Calculated properties

According to DFT-r2SCAN, Mg8 Pt1 Si2 (space group C2/m) has a principal EFG component Vzz at the Si site of -0.77 ×10²¹ V/m² and a silicon electric field gradient (EFG) asymmetry parameter of 0.07.

At the r²SCAN+rVV10 with HSE06 band edges level, an indium antisite on the gallium site in CuAu-type In0.5Ga0.5As (at the chemical potential limit most favorable to the defect) shows a formation energy at the VBM for charge state 0 of -0.05 eV.

According to DFT-r2SCAN, LaZrPO6 (space group P312) has a mh* (harmonic average over directions) of 1.179 mₑ.

At the r²SCAN+D3(BJ) level, Br4 Cl1 I1 Sc2 (space group Cm) shows a cell volume per atom of 31.3 Å3/atom.

According to DFT-r2SCAN, TaVFe (space group Imma) has a smallest iron–iron separation d_min of 2.46 Å, a minimum V–Fe interatomic distance of 2.46 Å and a minimum Ta–Fe interatomic distance of 2.88 Å.

According to r²SCAN shifted to the HSE06 gap, Li3TaO4 (lithium orthotantalate) (space group C2/m) has a lowest photon energy with direct absorption coefficient α_dir ≥ 1 μm⁻¹ of 4.51 eV, a calculated onset–gap separation (E_onset − E_gap) of 0.30 eV, a lowest photon energy with direct absorption coefficient α_dir ≥ 10 μm⁻¹ of 6.02 eV, a coefficient of direct absorption for 589 nm light of 0.00 per μm and a η_max of an ideal 0.5 μm thick solar cell (direct transitions only) of 0.0 %.

According to vdW-DF3-opt1, Rb2TeBr3Cl3 (space group Cm) has a formation energy per atom of -1.41 eV per atom.

At the r²SCAN and r²SCAN+rVV10 level, Ga2 Mg2 S3 Se2 (space group P-3m1) shows a high-frequency dielectric constant ε∞ of 5.60, an ionic dielectric constant of 4.55, a refraction index of 2.37, a birefringence of 0.089, an optical reflectivity at photon energies below Eg of 0.165 and an αel of 27.7 Å³ per formula unit.

According to DFT-HSE06, interstitial Cu in amorphous HfSiO4 (mean over sites) (remark: this method failed its lab check; a learned potential made the glass) has an ε(-/+) − Ev of 4.49 eV and an Ec − ε(-/+) of 1.44 eV.

At the DFT-r2SCAN level, Nb8 Ru1 (space group I4/mmm) shows a worst-axis resistivity scaling figure of merit ρ0 × λ of 9.36 ×10⁻¹⁶ Ω m².

At the r²SCAN+rVV10 level, the (110) surface of Ga4GeSb2Te (space group I-42m) (ending in half a plane of Sb over Ga) shows a surface energy of 0.99 J/m².

At the r²SCAN+U level, Fe2 Ge1 O5 (space group Cmcm) shows a 3d orbital population per Fe atom (occupied states) of 5.7, a Fe 3d-band center vs. VBM (occupied states) of -5.46 eV, a 4s orbital population per Ge atom (occupied states) of 0.6, a Ge 4s-band center vs. VBM (occupied states) of -7.79 eV, a 4p orbital population per Ge atom (occupied states) of 0.9 and a Ge 4p-band center vs. VBM (occupied states) of -4.83 eV.

At the DFT-r2SCAN level, the (100) surface of K2CuVSe4 (space group Fddd) (4.2 Å film) shows a surface energy of 0.74 J/m².

At the r²SCAN+rVV10 level, a (110)-oriented surface of orthorhombic silver indium sulfide (remark: may be polar) shows a surface energy of 0.58 J/m².

According to DFT-r2SCAN, Co1 La1 Mg2 Sr1 (space group P4/mmm) has a Sr 4d projected DOS at the Fermi level (states/eV per Sr atom) of 0.60, a La 5d projected DOS at the Fermi level (states/eV per La atom) of 0.60, a La 4f projected DOS at the Fermi level (states/eV per La atom) of 0.10 and a Co 3d projected DOS at the Fermi level (states/eV per Co atom) of 0.42.

According to SevenNet-0 (machine-learned potential), Ag4Hg2Sn2SOTe6 (space group Cm) has a formation energy per atom of -0.22 eV per atom.

At the DFT-r2SCAN level, ScRh4PdGa2 (space group P4/mmm) shows a Sc 3d projected DOS at the Fermi level (states/eV per Sc atom) of 0.18, a Rh 4d projected DOS at the Fermi level (states/eV per Rh atom) of 1.00, a Pd 4d projected DOS at the Fermi level (states/eV per Pd atom) of 1.30, a Ga 4s projected DOS at the Fermi level (states/eV per Ga atom) of 0.020 and a Ga 4p projected DOS at the Fermi level (states/eV per Ga atom) of 0.17.

According to DFT-HSE06, In1 La2 O7 Sb1 (space group Imma) has a calculated smallest direct band-gap energy Eg,dir of 3.83 eV, a calculated fundamental gap including spin–orbit effects of 3.83 eV and a calculated direct gap Eg,dir with spin-orbit coupling included of 3.83 eV.

At the r²SCAN+rVV10 with dielectric-dependent hybrid r²SCAN band edges level, F-43m AlSb(110) on F-43m InP(110) shows a ΔEv (AlSb relative to InP) of 0.75 eV.

According to r²SCAN+rVV10, Ba2CuAuSb2 (space group P-6m2) has an opaque-surface solar absorptance α_sol of 59 %, a fraction of daylight transmitted by a 10-nm-thick film of 26 %, a spectral width of the hyperbolic regime of 0.00 eV and an interband ε2 averaged over 800–2500 nm of 4.9.

According to HSE06 + spin-orbit coupling, p-type transport in Ge1 Rb2 S3 (space group C2/m) has a thermopower at 900 K for a doping level of 1e+18 cm⁻³ of 811 μV/K, a thermopower at 900 K for a doping level of 1e+19 cm⁻³ of 613 μV/K, a thermopower at 900 K for a doping level of 1e+20 cm⁻³ of 415 μV/K and a thermopower at 900 K for a doping level of 1e+21 cm⁻³ of 222 μV/K.

According to DFT-r2SCAN, the (01-18) surface of LuSc2WRu4 (space group R-3m) has a surface energy of 2.32 J/m².

According to PET-OMat-S (machine-learned potential), Hf4C2AsS (space group P-6m2) (+0.5% uniaxial strain along [0001]) has a cell volume per atom of 15.4 Å3/atom.

At the r²SCAN+rVV10 level, Cu3NiAl8 (space group Pm-3m) (on the lattice of NiPt3Al8) shows a calculated band gap of 0.00 eV.

According to PET-OMat-S (machine-learned potential), Ca1 N2 Ta1 (space group R-3m) has a bulk modulus B0 of 189 GPa.

At the DFT-r2SCAN level, Nb1 Pd12 Sn3 (space group P4/mmm) shows an ε″ (interband, 3 eV) of 15 and an ε″ (interband, 5 eV) of 6.3.

According to DD-RSH-CAM, a substitutional zirconium impurity at the dysprosium site in double perovskite Ba2DySbO6 (remark: 4f levels left out) has an ε(-/+) − Ev of 5.51 eV and an Ec − ε(-/+) of 1.56 eV.

At the r²SCAN with HSE06's shift level, non-crystalline Si0.58Mg0.21P0.21Ox (remark: a learned potential made the glass) shows a calculated optical band gap (Tauc) of 6.952 eV and a refractive index n at λ = 633 nm of 1.510.

At the r²SCAN+U level, F6 La1 Np1 (space group Amm2) shows an average Bader charge of La of 2.41 e, an average Bader charge of Np of 2.41 e and an average Bader charge of F of -0.80 e.

At the DFT-r2SCAN level, Ir1 La2 Ni3 Sn4 (space group P-4m2) shows a volume magnetization μ0M of 0.044 T and a spin polarization at the Fermi level of 10 %.

At the DFT-r2SCAN level, Pd8 Pt1 Sb2 (space group C2/m) shows a σ_abs/V for a small spherical nanoparticle in water at λ = 400–700 nm of 17 μm²/μm³ and a σ_abs/V for a small spherical nanoparticle in water at λ = 700–1350 nm of 4.5 μm²/μm³.

At the DFT (LDA) level, a (110)-oriented surface of P1 S4 Sc4 (space group I4/m) (17.3-Å-thick slab) shows a work function of 3.98 eV.